r²SCAN predicts that Y2Sc5Ni3 in Cmc21 has an E_hull of 53 meV atom⁻¹, a cohesion energy of 4.48 eV atom⁻¹, a density of states at the Fermi level of 0.96 per eV per atom, a band value of the electronic specific heat coefficient of 22.7 mJ/(mol K²) and a volumetric mass density of 4.49 g/cm³. r²SCAN predicts that LaNi9Si3 in C2/m has an E_hull of 102 meV atom⁻¹, a cohesion energy of 5.01 eV atom⁻¹, a density of states at the Fermi level of 0.61 per eV per atom, a band value of the electronic specific heat coefficient of 18.6 mJ/(mol K²) and a volumetric mass density of 7.86 g/cm³. r²SCAN gives Au2 In1 Zn8 in C2/m, monoclinic an E_hull of 109 meV atom⁻¹, a cohesion energy of 1.94 eV atom⁻¹, a density of states at the Fermi level of 0.24 per eV per atom, a band value of the electronic specific heat coefficient of 6.3 mJ/(mol K²), a volumetric mass density of 9.28 g/cm³ and a ΔHf (incl. SOC) of -0.039 eV atom⁻¹. PBEsol+DMFT predicts that Ag1 Ga2 Mo1 in P4/mmm, tetragonal has an electronic heat capacity coefficient of 6.424 mJ/(mol K²). r²SCAN gives Mg1 Pt7 Si2 in I4/mmm, tetragonal an E_hull of 0.0 meV atom⁻¹, a cohesion energy of 5.82 eV atom⁻¹, a density of states at the Fermi level of 0.44 per eV per atom, a band value of the electronic specific heat coefficient of 10.3 mJ/(mol K²), a volumetric mass density of 15.61 g/cm³ and a ΔHf (incl. SOC) of -0.699 eV atom⁻¹. Measurements on Ge1 Hf1 S1 (tetragonal, P4/nmm) find a density of 9.09 g/cm³ (X-ray density). r²SCAN gives Ge1 Hf1 S1 in I4/mmm, tetragonal an E_hull of 80 meV atom⁻¹, a cohesion energy of 5.50 eV atom⁻¹, a density of states at the Fermi level of 0.25 per eV per atom, a band value of the electronic specific heat coefficient of 1.77 mJ/(mol K²), a volumetric mass density of 9.00 g/cm³ and a ΔHf (incl. SOC) of -1.100 eV atom⁻¹. r²SCAN gives Fe2AlO4 spinel in Fd-3m an E_hull of 65 meV atom⁻¹, a cohesion energy of 5.61 eV atom⁻¹, a density of states at the Fermi level of 0.47 per eV per atom, a band value of the electronic specific heat coefficient of 7.77 mJ/(mol K²) and a volumetric mass density of 4.77 g/cm³. r²SCAN gives AgAu6Al2 in C2/m an E_hull of 85 meV atom⁻¹, a cohesion energy of 3.55 eV atom⁻¹, a density of states at the Fermi level of 0.28 per eV per atom, a band value of the electronic specific heat coefficient of 6.03 mJ/(mol K²), a volumetric mass density of 13.11 g/cm³ and a ΔHf (incl. SOC) of -0.160 eV atom⁻¹.